DFT results

DFT-r2SCAN run on RhPt12Zn3 [P4/mmm] finished: density of electronic states at εF = 0.83 per eV per atom
DFT-r2SCAN run on Al5Pd4La2 [Fmmm, orthorhombic] finished: density of electronic states at εF = 0.37 per eV per atom
DFT-r2SCAN run on RuFeSrGe2 [I-4m2, tetragonal] finished: density of electronic states at εF = 0.38 per eV per atom
DFT-r2SCAN run on Ag3EuP2S8 [C2/c, monoclinic] finished: density of electronic states at εF = 0.54 per eV per atom
DFT-r2SCAN run on CePtSn [P-62m] finished: density of electronic states at εF = 0.32 per eV per atom
DFT-r2SCAN run on In3Ga4Sn4 [Amm2] finished: density of electronic states at εF = 0.44 per eV per atom
DFT-r2SCAN run on Mo2YSiC [Cmcm, orthorhombic] finished: density of electronic states at εF = 0.44 per eV per atom
DFT-r2SCAN run on Mo4V2Ge3C3 [C2/c, monoclinic] finished: density of electronic states at εF = 0.54 per eV per atom
DFT-r2SCAN run on In4AgPt3Ba2 [P-4m2, tetragonal] finished: density of electronic states at εF = 0.53 per eV per atom
DFT-r2SCAN run on In2Pd3Y [Pnma, orthorhombic] finished: density of electronic states at εF = 0.36 per eV per atom
DFT-r2SCAN run on AuPd3Zr2 [P4mm, tetragonal] finished: density of electronic states at εF = 0.30 per eV per atom
DFT-r2SCAN run on Ir6Sc2C [Fm-3m, cubic] finished: density of electronic states at εF = 0.32 per eV per atom